Calculated properties

PdPtP (space group Pnma) by r2SCAN → bare intraband plasma frequency ħω_p 3.41 eV, lowest of the three principal unscreened plasma energies 3.36 eV, first (lowest) plasmon energy 18.89 eV, LSPR quality factor −ε′/ε″ (λ = 633 nm) 0.18, solar absorptance αs (opaque) 41 %, luminous transmittance T_lum for a 10 nm thin film 24 %
Nb6Zn6N (space group Fd-3m) by r2SCAN → bare intraband plasma frequency ħω_p 2.28 eV, first (lowest) plasmon energy 17.60 eV, solar absorptance αs (opaque) 41 %, luminous transmittance T_lum for a 10 nm thin film 18 %, mean ε2 over 800–2500 nm (interband only, no Drude term) 47